DFT results

N6 Th1 [P63/m] / r2SCAN meta-GGA / ratio of the second-greatest to the greatest of the three principal plasma energies 0.64
Li12Zn3Al3Sn2 [R3m] / r2SCAN meta-GGA / ratio of the second-greatest to the greatest of the three principal plasma energies 1
Ca1 Sn1 [Cmcm] / r2SCAN meta-GGA / ratio of the second-greatest to the greatest of the three principal plasma energies 0.96
YGaBr [P-3m1] / r2SCAN+rVV10 (remark: only rough, in a semimetal) / ratio of the second-greatest to the greatest of the three principal plasma energies 1